Simulation summary

Calculations on FeRh$_2$Ru in P4/mmm with r2SCAN yield a bandwidth of hyperbolic dispersion of 0.00 eV and an average imaginary part of the interband relative permittivity (800–2500 nm) of 97.